First-principles data

Crystal  Space group  Functional  Calculated minimum direct band gap [eV]
Zn2SiTe4  I-42m  DFT-HSE06  2.30
tetragonal KLiPo  P4/nmm, tetragonal  DFT-HSE06  2.32